DFT results

* Fe3P (I-4): DFT-r2SCAN energy of formation -0.26 eV per atom [expt.: formation enthalpy -39 kcal/mol, or -0.423 eV/atom (298 K)]
* Hf4Sc3 (P63/m, hexagonal): DFT-r2SCAN energy of formation 0.01 eV per atom
* CuIr2Mg3 (Cmmm, orthorhombic): vdW-DF-cx energy of formation -0.21 eV per atom
* Al4B2O16TaV3 (P2/m, monoclinic): DFT-HSE06 energy of formation -2.86 eV per atom